Calculated properties

With r²SCAN, we obtain for Au4InSc2Zn (space group R-3m, No. 166) an unsigned quadrupole coupling constant (QCC) of Zn of 3.92 MHz, a highest pure quadrupole resonance frequency of zinc of 1.18 MHz, an EFG V_zz (In) of 0.77 ×10²¹ V/m², a (V_xx − V_yy)/V_zz at the In site of 0.00, an unsigned quadrupole coupling constant (QCC) of In of 14.4 MHz and a highest pure quadrupole resonance frequency of indium of 2.40 MHz. With r²SCAN, we obtain for potassium metathioborate (KBS2) (space group R-3c, No. 167) an unsigned quadrupole coupling constant (QCC) of B of 2.31 MHz and a highest pure quadrupole resonance frequency of boron of 1.19 MHz. Calculations on LiO8Os2Rb (space group C2/m, No. 12) with r²SCAN yield an unsigned quadrupole coupling constant (QCC) of Li of 0.068 MHz and a highest pure quadrupole resonance frequency of lithium of 0.034 MHz. With r²SCAN, we obtain for TaNbWMn (space group P4mm) an unsigned quadrupole coupling constant (QCC) of Nb of 5.63 MHz, a highest pure quadrupole resonance frequency of niobium of 0.938 MHz, an EFG V_zz (W) of 8.53 ×10²¹ V/m², a (V_xx − V_yy)/V_zz at the W site of 0.00, an EFG V_zz (Mn) of -2.07 ×10²¹ V/m² and a (V_xx − V_yy)/V_zz at the Mn site of 0.00.